Simulation summary

compound & space group & case & method & remark & maximum power factor per unit relaxation time (PF/τ) at 300 K [×10¹⁰ W/(m K² s)] \\
\hline
ThRh₂B₂C & #139 & mobile holes (h⁺) & r2SCAN with spin–orbit coupling & The undoped crystal's own electrons and holes change the coefficient by 10 μV/K or more up to 10²¹ per cm³ at 300 K, up to 10²¹ at 600 K and up to 10²¹ at 900 K, and the second set's often at heavier doping and lower temperature too. Those values, of which some even have their sign reversed, hang on the overlap, and on giving electrons and holes the same relaxation time. r2SCAN can close a real gap & 0.069 \\